- NiHfCl6 (space group R-3, rhombohedral): r²SCAN+U, quasi-harmonic to first order, at constant pressure, with the electrons' part, if any r2SCAN+U isobaric heat capacity at 300 K 190.4 J/(mol K)
- bcc Na: PET-OMAD-S (machine-learned potential) (remark: doubtful) direction-averaged CLTE at 300 K 61.63 10⁻⁶/K, Grüneisen coefficient at a temperature of 300 K 1.316, heat capacity C_p at 300 K 26.34 J/(mol K), entropy at 298.15 K 49.56 J/(mol K) [measured: linear thermal expansion coefficient 71 10⁻⁶/K, Grüneisen parameter 1.25 (bcc), heat capacity 28.19 J/(mol K) (298 K), standard entropy 51.3 J/(mol K) (bcc, 298 K)]
- fcc Ir (space group Fm-3m), at 4 GPa: PET-OMAD-S (machine-learned potential) direction-averaged CLTE at 300 K 6.021 10⁻⁶/K, Grüneisen coefficient at a temperature of 300 K 2.598, heat capacity C_p at 300 K 24.16 J/(mol K), entropy at 298.15 K 33.69 J/(mol K) [measured: Ir (Fm-3m) at ambient pressure: linear thermal expansion coefficient 6.6 10⁻⁶/K (polycrystal, 291 to 373 K), heat capacity 26 J/(mol K) (285 to 373 K, mean over the range); Ir (close-packed, Fm-3m) at ambient pressure: Grüneisen parameter 2.4; Ir (fcc, Fm-3m) at ambient pressure: standard entropy 8.48 cal/(mol K) (298 K)]
- LaTeBr (space group Pnma, orthorhombic): a learned potential, quasi-harmonic to first order, at constant pressure, on a structure that the potential relaxed and DFT didn't constant-pressure heat capacity at 300 K from a machine-learning potential 74.7 J/(mol K)
- Sr(OH)2 (space group Pnma, orthorhombic): r²SCAN+rVV10, quasi-harmonic to first order, at constant pressure, with the electrons' part, if any C_P (r²SCAN, T = 300 K) 84.5 J/(mol K) [measured: heat capacity 74.9 J/(mol K) (298 K)]
- rock-salt ScAs (space group Fm-3m): LDA direction-averaged CLTE at 300 K 10.21 10⁻⁶/K, Grüneisen coefficient at a temperature of 300 K 1.527, heat capacity C_p at 300 K 47.00 J/(mol K), entropy at 298.15 K 57.04 J/(mol K)
- In2GaAlAs4 (space group P-42m): PET-OMAD-S (machine-learned potential) lowest optical phonon frequency at Γ (imaginary shown as negative) 42.09 cm-1, direction-averaged CLTE at 300 K 3.917 10⁻⁶/K, Grüneisen coefficient at a temperature of 300 K 0.454, heat capacity C_p at 300 K 187.04 J/(mol K), entropy at 298.15 K 286.56 J/(mol K)
- ThSiO4 (space group I41/amd): PET-MAD, quasi-harmonic to first order, at constant pressure (on a structure that the potential relaxed and DFT didn't) constant-pressure heat capacity at 300 K from a machine-learning potential 106.8 J/(mol K)
- hexagonal Li3Sb: PET-OMAD-S (machine-learned potential) entropy at 298.15 K 110.00 J/(mol K)
- defect chalcopyrite ZnAl2Se4: PET-OMAD-S (machine-learned potential) lowest optical phonon frequency at Γ (imaginary shown as negative) 79.46 cm-1, direction-averaged CLTE at 300 K 9.085 10⁻⁶/K, Grüneisen coefficient at a temperature of 300 K 0.697, heat capacity C_p at 300 K 160.72 J/(mol K), entropy at 298.15 K 231.49 J/(mol K)
- TiNbN2 (space group P-6m2, hexagonal): PET-OMAD-S (machine-learned potential) lowest optical phonon frequency at Γ (imaginary shown as negative) 209.4 cm-1, direction-averaged CLTE at 300 K 7.617 10⁻⁶/K, CTE perpendicular to c at 300 K 6.705 10⁻⁶/K, linear thermal expansivity along c at 300 K 9.441 10⁻⁶/K, Grüneisen coefficient at a temperature of 300 K 2.062, heat capacity C_p at 300 K 74.68 J/(mol K)
- KSrLaO3 (space group Imm2, orthorhombic): a learned potential, harmonic, on a structure that the potential relaxed and DFT didn't upper-to-lower edge frequency ratio of the lowest phonon band gap (machine-learning potential, 1 if no gap) 1, zero-point energy from a machine-learned potential 42.5 meV per atom, MLIP vibrational entropy S_vib at 298 K 164.4 J/(mol K)